Simulation summary

[r²SCAN+rVV10] AuSbTe [P3m1]: imaginary part of the interband dielectric function at 0.5 eV = 105, imaginary part of the interband dielectric function at 0.75 eV = 182, imaginary part of the interband dielectric function at 1 eV = 79, imaginary part of the interband dielectric function at 1.25 eV = 52, imaginary part of the interband dielectric function at 1.5 eV = 43, imaginary part of the interband dielectric function at 2 eV = 21